Task: estimate the r2SCAN+rVV10 result for Br5Pb2Tl in I4/mcm.
Answer: nearest neighbours (Pb–Br) 2.93 Å and nearest neighbours (Tl–Br) 3.51 Å

Q: What does r²SCAN give for SrGa2H2 in P-3m1?
A: The nearest neighbours (Ga–H) is 1.67 Å and the nearest neighbours (Sr–H) is 2.58 Å.

Task: estimate the r²SCAN result for ZrFe10B3 in Fm-3m.
Answer: nearest neighbours (Fe–B) 2.13 Å and nearest neighbours (Zr–Fe) 2.57 Å

Q: What does r²SCAN give for Cu6La5O4S7 in Imma?
A: The nearest neighbours (Cu–S) is 2.32 Å, the nearest neighbours (La–O) is 2.35 Å and the nearest neighbours (S–S) is 2.82 Å.

Task: estimate the r²SCAN result for Mn6AlGe in Pm-3.
Answer: nearest neighbours (Mn–Mn) 2.34 Å, nearest neighbours (Mn–Ge) 2.69 Å and nearest neighbours (Mn–Al) 2.72 Å

Q: What does r²SCAN give for double perovskite InO6Sr2Ta?
A: The nearest neighbours (Ta–O) is 1.99 Å, the nearest neighbours (In–O) is 2.15 Å and the nearest neighbours (Sr–O) is 2.52 Å.

Q: What does r²SCAN give for MgNa2Se4Zn2 in C2/m?
A: The nearest neighbours (Zn–Se) is 2.38 Å, the nearest neighbours (Mg–Se) is 2.70 Å and the nearest neighbours (Na–Se) is 3.00 Å.

Q: What does r²SCAN give for Al5CoSc3 in Amm2?
A: The nearest neighbours (Co–Al) is 2.37 Å and the nearest neighbours (Sc–Al) is 2.81 Å.